Computed values

orthorhombic Ag3Sn(100) covered by fcc Ag(111)
functional: r2SCAN+rVV10
work of separation: 2.10 J/m²
shortest distance across: 2.89 Å
contact potential: -0.270 eV